* Zn₂Ru₂O₅ in C2/m: r²SCAN volume of the unit cell 193.3 Å³, number of formula units Z 2
* HfAl₂Ga₆ in P6/mmm: SevenNet-0 (machine-learned potential) unit cell volume (9 atoms) 160.0 Å³
* RbAc(SO₄)₂ in P1̄: r²SCAN volume of the unit cell 351.6 Å³, number of formula units Z 2
* Mg₂NiAu₈ in Immm: r²SCAN unit cell volume (Z = 2) 379.7 Å³
* V₂RuNiSn₂ in I4̄2d: r2SCAN+rVV10 unit cell volume (Z = 4) 411.0 Å³
* Zr₃Be₂B₄ in C2/m: r²SCAN unit-cell volume (Z = 2) 201.4 Å³
* Sr15Cu8Ir8VO48 in P1: r2SCAN+U conventional cell volume (80 atoms) 995.2 Å³, volume per atom 12.44 Å³
* CaAg2VO4 in P42/mcm: r2SCAN+U conventional cell volume 257.1 Å³, number of atoms in the cell 16